glassy tungsten-iridium (63 at.% W and 37 at.% Ir); DFT (r2SCAN) (remark: a learned potential made the glass; some cells are partly ordered); Kubo–Greenwood electrical resistivity at 300 K 151 micro-ohm cm